First-principles data

[r2SCAN, from the optical spectrum] NbMoS₃ (space group P2₁/m): free-carrier plasma energy = 2.72 eV
[PBEsol, from the optical spectrum] NaAu (space group P63/mmc), wavelength: 633, thickness: 10: free-carrier plasma energy = 5.60 eV